When rhombohedral In₂SSe₂ (R3m) is calculated with SevenNet-l3i5 (machine-learned potential) (remark: doubtful: it includes the strain energy of another functional's geometry), the E_f is -0.48 eV per atom.
When trigonal Rb₆HgO₂ (P3̄1m) is calculated with r2SCAN+rVV10, the E_f is -0.75 eV per atom.
We ran r2SCAN on cubic BaSrZnGa (F4̄3m) and found that its E_f is -0.27 eV per atom.
We ran r2SCAN on Ca4ZrTi3Ge4O20 (P-1) and found that its E_f is -2.89 eV per atom.
We ran rSCAN on Ga4PAs3 (Amm2) and found that its E_f is -0.47 eV per atom.
We ran HSE06 on orthorhombic Ru₂AuAl₃ (Cmmm) and found that its E_f is -0.82 eV per atom.
We ran HSE06+D3 on LiF (Fm-3m) and found that its E_f is -3.16 eV per atom. In experiments on LiF (Fm-3m), the formation enthalpy is -617 kJ/mol (298 K).
When monoclinic RaNbF₆ (C2/m) is calculated with r2SCAN, the E_f is -3.65 eV per atom.